First-principles data

Compound	Space group	System	Method	Remark	Result
SrCaCu	#12	-	r²SCAN	-	Ca quadrupolar coupling magnitude 0.655 MHz; frequency of the uppermost Ca NQR line 0.139 MHz; EFG Vzz (Cu) -2.92 ×10²¹ V/m²; Cu quadrupolar asymmetry parameter ηQ 0.72; Cu quadrupolar coupling magnitude 15.5 MHz; frequency of the uppermost Cu NQR line 8.42 MHz
Ti2ZrSe2Te4	P3m1	-	LDA	doubtful: it includes the strain energy of another functional's geometry	ΔHf -0.7 eV atom⁻¹
barite-type cesium perchlorate	-	electrons as charge carriers	r²SCAN+SOC	-	Seebeck coefficient at 900 K and a carrier concentration of 1e+18 cm⁻³ -560 uV/K; Seebeck coefficient at 900 K and a carrier concentration of 1e+19 cm⁻³ -363 uV/K; Seebeck coefficient at 900 K and a carrier concentration of 1e+20 cm⁻³ -177 uV/K
Zn(0001) on Y2O3(110) (bixbyite structure)	-	-	r²SCAN+rVV10	this method failed a lab check: a work of adhesion's change between two substrates	work of interfacial separation per unit area 1.08 J/m²; work of adhesion (limited to the metal's work of cohesion) 1.08 J/m²; θc 30 deg